Within r2SCAN, Pd2RhCa5 [Pbam] is found to have a states at the Fermi level of 0.48 per eV per atom.
Within r2SCAN, Au2PdNi [P4/mmm] is found to have a resistivity times mean free path along worst axis of 20.9 ×10⁻¹⁶ Ω m².
Within r2SCAN+rVV10, the (010) surface of LiBH4·H2O [P21/c] (ending in 2 H over O, from the bulk band edges) is found to have a surface electron affinity of 0.59 eV.
Within optB88-vdW, HfZr2O [C2] is found to have a density of states within about 0.2 eV of the Fermi level of 0.681 states/eV per atom.
Within r2SCAN+rVV10, ThCe3Na3S8 [R-3m] is found to have a nearest neighbours (Th–S) of 2.78 Å, a nearest neighbours (Ce–S) of 2.86 Å and a nearest neighbours (Na–S) of 2.95 Å.
InPd8Sb2 [C2/m] was studied in r2SCAN, where its elastic constant (C44) equals 52.4 GPa, its elastic constant (C55) equals 20.3 GPa, its elastic constant (C66) equals 45.9 GPa, its elastic constant (C15) equals -8.0 GPa, its elastic constant (C25) equals 9.4 GPa and its elastic constant (C35) equals 10.6 GPa.
WTiN2 [P3m1] (ε_[1-100] = +0.8%, uniaxial) was studied in PBEsol, where its lattice constant a equals 3.066 Å, its lattice constant c equals 11.62 Å, its density equals 9.171 g/cm³, its mean distance to the nearest neighbour equals 1.942 Å, its shortest distance from W to its first shell of neighbours equals 1.936 Å and its longest distance from W to its first shell of neighbours equals 2.086 Å.
Zr9C4O2 [P-3c1] was studied in r2SCAN, where its shear modulus equals 85 GPa and its Young's modulus equals 220 GPa.
Cr3SbP6O24 [P1] was studied in r2SCAN+U, where its net spin moment (with spin-orbit coupling) equals 5.00 μB per formula unit.
Within r2SCAN+rVV10, BiAuHfTe4 [P63mc] is found to have a density of 8.24 g/cm³, an energy above competing phases of 117 meV/atom, a cohesive energy of 3.70 eV/atom and a states at Fermi level of 0.45 per eV per atom.
WPO4F [C2/c] was studied in r2SCAN+U (remark: without LO-TO splitting), where its top optical phonon equals 1167 cm⁻¹.
Ce8C3O4N [R-3m] was studied in r2SCAN, where its field gradient Vzz (C) equals -0.05 ×10²¹ V/m², its field gradient's asymmetry (C) equals 0.80, its field gradient Vzz (N) equals 0.12 ×10²¹ V/m², its field gradient's asymmetry (N) equals 0.17, its quadrupole coupling size (N) equals 0.060 MHz and its highest NQR line (N) equals 0.048 MHz.
quaternary Heusler SnCoRhMn was studied in PBEsol, where its elastic Debye temperature equals 376.5 K.
the tetragonal ZrSiS(001)/trigonal SiO2(01-11) interface was studied in r2SCAN+rVV10, where its shortest distance across equals 2.10 Å.
Within r2SCAN+rVV10, the cubic RbBr(110)/tetragonal SnO2(110) interface, coincidence cell 2 is found to have a work of separation of 0.764 J/m², a shortest distance across of 2.53 Å and an interface dipole of -2.75 eV.
ZnLaPN [R3m] was studied in HSE06, where its computed band gap equals 0.00 eV.